We ran PBEsol on rubidium telluride (RbTe) [#189] and found that its cell volume V (12 atoms) is 546.5 Å³. We ran PET-OMAD-S (machine-learned potential) on GaAl3AsSb3 [P3m1] and found that its cell volume is 220.2 Å³ and its number of atoms in the cell is 8. When Ge3C [#115] is calculated with LAK, the volume of the unit cell is 71.43 Å³ and the number of formula units Z is 1. We ran MACE-MPA-0+D3(BJ) (machine-learned potential) on rhombohedral antimony selenide [#166] and found that its unit cell volume (hexagonal axes) is 391.8 Å³, its number of atoms in the cell is 15 and its volume per atom is 26.12 Å³. We ran r2SCAN on intermetallic La2ScAl3 [#166] and found that its cell volume V (hexagonal axes) is 438.7 Å³, its number of atoms in the cell is 18 and its volume per atom is 24.37 Å³. When Cs2YInH6 [Fm-3m] is calculated with r2SCAN, the volume of the conventional unit cell (Z = 4) is 857.6 Å³. We ran r2SCAN on InAu2Ag4NbTi2 [#123] and found that its conventional cell volume is 177.3 Å³ and its number of formula units Z is 1. When ordered CdSe0.5Te0.5 [#156] is calculated with SevenNet-l3i5 (machine-learned potential), the cell volume is 132.8 Å³ and the number of atoms in the cell is 4. We ran r2SCAN on intermetallic La7In3 [#71] and found that its unit-cell volume (Z = 2) is 652.4 Å³ and its volume per atom is 32.62 Å³. When Al2In2NAs3 [#160] is calculated with PET-OMat-S (machine-learned potential), the volume of the unit cell (hexagonal axes, Z = 3) is 551.4 Å³. When cubic antimony trioxide is calculated with MS2, the conventional cell volume is 1405 Å³ and the number of atoms in the cell is 80. We ran PBEsol on TaLaO2S2 [#166] and found that its volume of the unit cell (hexagonal axes) is 308.5 Å³ and its number of formula units Z is 3. When lithium manganese titanium oxide (Li9Mn4Ti3O16) [#2] is calculated with r2SCAN, the unit cell volume (Z = 1) is 291.8 Å³. When alpha-Sn2Pd is calculated with optB86b-vdW, the volume of the conventional unit cell is 1055 Å³, the number of formula units Z is 16 and the volume per atom is 21.97 Å³. When PtSSe [#156] is calculated with optB86b-vdW, the volume of the unit cell (Z = 1) is 57.82 Å³. We ran r2SCAN+rVV10 on Nb2MoTe4 [I4/mmm] and found that its volume of the conventional unit cell is 335.0 Å³ and its number of atoms in the cell is 14.